At the r2SCAN+SOC level, n-type carriers in stannite copper cadmium germanium sulfide (remark: The undoped crystal's own electrons and holes change the coefficient by 10 μV/K or more up to 10¹⁸ per cm³ at 900 K, and the second set's often at heavier doping and lower temperature too. Those values hang on the gap, and on giving electrons and holes the same relaxation time. r2SCAN usually makes a gap too narrow. HSE06 gives these bands a gap of 1.60 eV) shows a Seebeck coefficient at 900 K (doping 1e+18 per cm³) of -350 μV/K, a Seebeck coefficient at 900 K (doping 1e+19 per cm³) of -226 μV/K and a Seebeck coefficient at 900 K (doping 1e+20 per cm³) of -108 μV/K.
According to HSE06+SOC, free holes in lithium hexafluorostannate (P42/mnm, no. 136) has a Seebeck coefficient at 900 K (doping 1e+18 per cm³) of 813 μV/K, a Seebeck coefficient at 900 K (doping 1e+19 per cm³) of 615 μV/K, a Seebeck coefficient at 900 K (doping 1e+20 per cm³) of 418 μV/K and a Seebeck coefficient at 900 K (doping 1e+21 per cm³) of 228 μV/K.
According to HSE06+SOC, holes in Sr2Zn2O2SeS (P3m1) has a Seebeck coefficient at 900 K (doping 1e+18 per cm³) of 596 μV/K, a Seebeck coefficient at 900 K (doping 1e+19 per cm³) of 399 μV/K, a Seebeck coefficient at 900 K (doping 1e+20 per cm³) of 214 μV/K and a Seebeck coefficient at 900 K (doping 1e+21 per cm³) of 88 μV/K.
At the r2SCAN+SOC level, n-type carriers in germanium triphosphide (R-3m, no. 166) (remark: The undoped crystal's own electrons and holes change the coefficient by 10 μV/K or more up to 10²¹ per cm³ at 300 K, up to 10²¹ at 600 K and up to 10²¹ at 900 K, and the second set's often at heavier doping and lower temperature too. Those values, of which some even have their sign reversed, hang on the overlap, and on giving electrons and holes the same relaxation time. r2SCAN can close a real gap. HSE06 gives these bands no gap) shows a Seebeck coefficient at 900 K (doping 1e+18 per cm³) of 9 μV/K, a Seebeck coefficient at 900 K (doping 1e+19 per cm³) of 9 μV/K, a Seebeck coefficient at 900 K (doping 1e+20 per cm³) of 9 μV/K and a Seebeck coefficient at 900 K (doping 1e+21 per cm³) of 11 μV/K.
At the HSE06+SOC level, free holes in Ba3Ge6O9N4 (P3, no. 143) (remark: The holes are so heavy that they may hop rather than move in bands, which the calculation assumes) shows a Seebeck coefficient at 900 K (doping 1e+18 per cm³) of 806 μV/K, a Seebeck coefficient at 900 K (doping 1e+19 per cm³) of 607 μV/K, a Seebeck coefficient at 900 K (doping 1e+20 per cm³) of 409 μV/K and a Seebeck coefficient at 900 K (doping 1e+21 per cm³) of 205 μV/K.
According to r2SCAN+SOC, free holes in lanthanum oxide (R-3c, no. 167) has a Seebeck coefficient at 900 K (doping 1e+18 per cm³) of 840 μV/K, a Seebeck coefficient at 900 K (doping 1e+19 per cm³) of 641 μV/K, a Seebeck coefficient at 900 K (doping 1e+20 per cm³) of 443 μV/K and a Seebeck coefficient at 900 K (doping 1e+21 per cm³) of 244 μV/K.
At the r2SCAN+SOC level, n-type carriers in sulvanite VCu3S4 (P-43m, no. 215) (remark: The undoped crystal's own electrons and holes change the coefficient by 10 μV/K or more up to 10¹⁹ per cm³ at 900 K, and the second set's often at heavier doping and lower temperature too. Those values hang on the gap, and on giving electrons and holes the same relaxation time. r2SCAN usually makes a gap too narrow. HSE06 gives these bands a gap of 2.01 eV) shows a Seebeck coefficient at 900 K (doping 1e+18 per cm³) of -106 μV/K, a Seebeck coefficient at 900 K (doping 1e+19 per cm³) of -607 μV/K, a Seebeck coefficient at 900 K (doping 1e+20 per cm³) of -426 μV/K and a Seebeck coefficient at 900 K (doping 1e+21 per cm³) of -232 μV/K.
According to HSE06+SOC, electrons in Ag2PdCl4 (Cmce) has a Seebeck coefficient at 900 K (doping 1e+18 per cm³) of -781 μV/K, a Seebeck coefficient at 900 K (doping 1e+19 per cm³) of -583 μV/K, a Seebeck coefficient at 900 K (doping 1e+20 per cm³) of -384 μV/K and a Seebeck coefficient at 900 K (doping 1e+21 per cm³) of -182 μV/K.
At the HSE06+SOC level, electrons in BaGe2P2 (P42mc) shows a Seebeck coefficient at 900 K (doping 1e+18 per cm³) of -644 μV/K, a Seebeck coefficient at 900 K (doping 1e+19 per cm³) of -448 μV/K, a Seebeck coefficient at 900 K (doping 1e+20 per cm³) of -255 μV/K and a Seebeck coefficient at 900 K (doping 1e+21 per cm³) of -87 μV/K.
According to r2SCAN+SOC, free holes in sodium hydrazinidoborane (P21/c, no. 14) (remark: The holes are so heavy that they may hop rather than move in bands, which the calculation assumes) has a Seebeck coefficient at 900 K (doping 1e+18 per cm³) of 819 μV/K, a Seebeck coefficient at 900 K (doping 1e+19 per cm³) of 620 μV/K, a Seebeck coefficient at 900 K (doping 1e+20 per cm³) of 421 μV/K and a Seebeck coefficient at 900 K (doping 1e+21 per cm³) of 218 μV/K.
At the r2SCAN+SOC level, free holes in SrRb2P2O7 (C2/c, no. 15) (remark: The holes are so heavy that they may hop rather than move in bands, which the calculation assumes) shows a Seebeck coefficient at 900 K (doping 1e+18 per cm³) of 826 μV/K, a Seebeck coefficient at 900 K (doping 1e+19 per cm³) of 627 μV/K, a Seebeck coefficient at 900 K (doping 1e+20 per cm³) of 429 μV/K and a Seebeck coefficient at 900 K (doping 1e+21 per cm³) of 230 μV/K.
At the HSE06+SOC level, free holes in YbPo (Fm-3m, no. 225) shows a Seebeck coefficient at 900 K (doping 1e+19 per cm³) of 236 μV/K.
At the HSE06+SOC level, free holes in YInP2O8 (I-4m2, no. 119) shows a Seebeck coefficient at 900 K (doping 1e+18 per cm³) of 855 μV/K, a Seebeck coefficient at 900 K (doping 1e+19 per cm³) of 657 μV/K, a Seebeck coefficient at 900 K (doping 1e+20 per cm³) of 459 μV/K and a Seebeck coefficient at 900 K (doping 1e+21 per cm³) of 267 μV/K.
According to r2SCAN+SOC, n-type carriers in orthorhombic Pt3Si (remark: The undoped crystal's own electrons and holes change the coefficient by 10 μV/K or more up to 10²¹ per cm³ at 300 K, up to 10²¹ at 600 K and up to 10²¹ at 900 K, and the second set's often at heavier doping and lower temperature too. Those values, of which some even have their sign reversed, hang on the overlap, and on giving electrons and holes the same relaxation time) has a Seebeck coefficient at 900 K (doping 1e+18 per cm³) of 4 μV/K, a Seebeck coefficient at 900 K (doping 1e+19 per cm³) of 4 μV/K, a Seebeck coefficient at 900 K (doping 1e+20 per cm³) of 2 μV/K and a Seebeck coefficient at 900 K (doping 1e+21 per cm³) of -13 μV/K.
At the HSE06+SOC level, free holes in PtPd3S4 (P42/m, no. 84) shows a Seebeck coefficient at 900 K (doping 1e+18 per cm³) of 57 μV/K, a Seebeck coefficient at 900 K (doping 1e+19 per cm³) of 477 μV/K, a Seebeck coefficient at 900 K (doping 1e+20 per cm³) of 324 μV/K and a Seebeck coefficient at 900 K (doping 1e+21 per cm³) of 127 μV/K.
At the r2SCAN+SOC level, holes in K2NiAs2 (Cmcm) (remark: The undoped crystal's own electrons and holes change the coefficient by 10 μV/K or more up to 10¹⁸ per cm³ at 300 K, up to 10²⁰ at 600 K and up to 10²⁰ at 900 K, and the second set's often at heavier doping and lower temperature too. Those values, of which some even have their sign reversed, hang on the gap, and on giving electrons and holes the same relaxation time. r2SCAN usually makes a gap too narrow. HSE06 gives these bands a gap of 1.41 eV) shows a Seebeck coefficient at 900 K (doping 1e+18 per cm³) of -152 μV/K, a Seebeck coefficient at 900 K (doping 1e+19 per cm³) of -137 μV/K, a Seebeck coefficient at 900 K (doping 1e+20 per cm³) of 30 μV/K and a Seebeck coefficient at 900 K (doping 1e+21 per cm³) of 120 μV/K.
According to r2SCAN+SOC, holes in BaNb4O11 (P6322) has a Seebeck coefficient at 900 K (doping 1e+18 per cm³) of 827 μV/K, a Seebeck coefficient at 900 K (doping 1e+19 per cm³) of 629 μV/K, a Seebeck coefficient at 900 K (doping 1e+20 per cm³) of 430 μV/K and a Seebeck coefficient at 900 K (doping 1e+21 per cm³) of 232 μV/K.
At the r2SCAN+SOC level, n-type carriers in Sc5CuS8 (F-43m, no. 216) (remark: The undoped crystal's own electrons and holes change the coefficient by 10 μV/K or more up to 10¹⁸ per cm³ at 900 K, and the second set's often at heavier doping and lower temperature too. Those values hang on the gap, and on giving electrons and holes the same relaxation time. r2SCAN usually makes a gap too narrow. HSE06 gives these bands a gap of 2.09 eV) shows a Seebeck coefficient at 900 K (doping 1e+18 per cm³) of -676 μV/K, a Seebeck coefficient at 900 K (doping 1e+19 per cm³) of -506 μV/K, a Seebeck coefficient at 900 K (doping 1e+20 per cm³) of -310 μV/K and a Seebeck coefficient at 900 K (doping 1e+21 per cm³) of -131 μV/K.
According to r2SCAN+SOC, n-type carriers in octalithium plumbate (R-3, no. 148) has a Seebeck coefficient at 900 K (doping 1e+18 per cm³) of -603 μV/K, a Seebeck coefficient at 900 K (doping 1e+19 per cm³) of -405 μV/K, a Seebeck coefficient at 900 K (doping 1e+20 per cm³) of -216 μV/K and a Seebeck coefficient at 900 K (doping 1e+21 per cm³) of -70 μV/K.
According to HSE06+SOC, n-type carriers in lithium rubidium sulfate (P21/c, no. 14) has a Seebeck coefficient at 900 K (doping 1e+18 per cm³) of -565 μV/K, a Seebeck coefficient at 900 K (doping 1e+19 per cm³) of -368 μV/K and a Seebeck coefficient at 900 K (doping 1e+20 per cm³) of -181 μV/K.
According to r2SCAN+SOC, n-type carriers in NaCl-type lanthanum nitride (remark: The undoped crystal's own electrons and holes change the coefficient by 10 μV/K or more up to 10¹⁹ per cm³ at 300 K, up to 10²⁰ at 600 K and up to 10²⁰ at 900 K, and the second set's often at heavier doping and lower temperature too. Those values hang on the gap, and on giving electrons and holes the same relaxation time. r2SCAN usually makes a gap too narrow. HSE06 gives these bands a gap of 0.65 eV) has a Seebeck coefficient at 900 K (doping 1e+18 per cm³) of -58 μV/K, a Seebeck coefficient at 900 K (doping 1e+19 per cm³) of -69 μV/K, a Seebeck coefficient at 900 K (doping 1e+20 per cm³) of -134 μV/K and a Seebeck coefficient at 900 K (doping 1e+21 per cm³) of -79 μV/K.
According to r2SCAN+SOC, n-type carriers in rhombohedral aluminum fluoride has a Seebeck coefficient at 900 K (doping 1e+18 per cm³) of -559 μV/K, a Seebeck coefficient at 900 K (doping 1e+19 per cm³) of -362 μV/K and a Seebeck coefficient at 900 K (doping 1e+20 per cm³) of -176 μV/K.
At the r2SCAN+SOC level, n-type carriers in LaSiP3 (P21/c, no. 14) (remark: The undoped crystal's own electrons and holes change the coefficient by 10 μV/K or more up to 10¹⁸ per cm³ at 900 K, and the second set's often at heavier doping and lower temperature too. Those values hang on the gap, and on giving electrons and holes the same relaxation time. r2SCAN usually makes a gap too narrow. HSE06 gives these bands a gap of 1.27 eV) shows a Seebeck coefficient at 900 K (doping 1e+18 per cm³) of -488 μV/K, a Seebeck coefficient at 900 K (doping 1e+19 per cm³) of -488 μV/K, a Seebeck coefficient at 900 K (doping 1e+20 per cm³) of -303 μV/K and a Seebeck coefficient at 900 K (doping 1e+21 per cm³) of -139 μV/K.
According to r2SCAN+SOC, free holes in Sn2TeSe6 (C2/m, no. 12) (remark: The undoped crystal's own electrons and holes change the coefficient by 10 μV/K or more up to 10¹⁹ per cm³ at 600 K and up to 10²⁰ at 900 K, and the second set's often at heavier doping and lower temperature too. Those values, of which some even have their sign reversed, hang on the gap, and on giving electrons and holes the same relaxation time. r2SCAN usually makes a gap too narrow. HSE06 gives these bands a gap of 0.58 eV) has a Seebeck coefficient at 900 K (doping 1e+18 per cm³) of -52 μV/K, a Seebeck coefficient at 900 K (doping 1e+19 per cm³) of 24 μV/K, a Seebeck coefficient at 900 K (doping 1e+20 per cm³) of 232 μV/K and a Seebeck coefficient at 900 K (doping 1e+21 per cm³) of 89 μV/K.